With r²SCAN, we obtain for Fe<sub>6</sub>TiSi<sub>5</sub> (space group Immm) a Fe–Si nearest-neighbor distance of 2.35 Å and a Ti–Fe nearest-neighbor distance of 2.42 Å.
With r²SCAN, we obtain for Sr12Zn6In (space group Im-3) a closest Zn–Zn contact distance of 2.53 Å, a Sr–Zn nearest-neighbor distance of 3.24 Å and a Sr–In nearest-neighbor distance of 3.90 Å.
With r²SCAN, we obtain for Ga<sub>2</sub>Pt<sub>5</sub>Pd (space group Pbam) a Pt–Ga nearest-neighbor distance of 2.74 Å, a Pd–Ga nearest-neighbor distance of 2.75 Å and a closest Pt–Pt contact distance of 2.75 Å.
Calculations on Zn<sub>4</sub>AuNb (space group P6/mmm) with r²SCAN yield a closest Zn–Zn contact distance of 2.44 Å, a Nb–Zn nearest-neighbor distance of 2.83 Å and an Au–Zn nearest-neighbor distance of 2.87 Å.
Calculations on Sc<sub>2</sub>Ba<sub>9</sub>Si<sub>6</sub>O<sub>24</sub> (space group R-3) with r²SCAN yield a Si–O nearest-neighbor distance of 1.60 Å, a Sc–O nearest-neighbor distance of 2.08 Å and a Ba–O nearest-neighbor distance of 2.57 Å.
Calculations on ErSeO<sub>3</sub>Cl (space group Pnma) with r²SCAN yield a Se–O nearest-neighbor distance of 1.67 Å, an Er–O nearest-neighbor distance of 2.17 Å and an Er–Cl nearest-neighbor distance of 2.70 Å.
Calculations on indium(III) selenide (space group C2/m) with r²SCAN+rVV10 yield an In–Se nearest-neighbor distance of 2.51 Å.
Calculations on IrCa<sub>3</sub>N<sub>3</sub> (space group P6<sub>3</sub>/m) with r²SCAN yield an Ir–N nearest-neighbor distance of 1.90 Å and a Ca–N nearest-neighbor distance of 2.43 Å.
Calculations on TmCa<sub>3</sub>Sb<sub>3</sub> (space group Cc) with r²SCAN+rVV10 yield a Tm–Sb nearest-neighbor distance of 3.05 Å and a Ca–Sb nearest-neighbor distance of 3.10 Å.
With r²SCAN, we obtain for CrHf<sub>2</sub>Si<sub>2</sub> (space group P4/mbm) a closest Si–Si contact distance of 2.41 Å, a Cr–Si nearest-neighbor distance of 2.54 Å and a Hf–Si nearest-neighbor distance of 2.65 Å.
With r²SCAN, we obtain for Zn<sub>4</sub>Au<sub>3</sub>Pt<sub>2</sub> (space group C2/m) an Au–Zn nearest-neighbor distance of 2.64 Å and a Pt–Zn nearest-neighbor distance of 2.66 Å.
With r²SCAN, we obtain for CuPd<sub>2</sub>Mn (space group Fm-3m) a Mn–Pd nearest-neighbor distance of 2.63 Å and a Pd–Cu nearest-neighbor distance of 2.63 Å.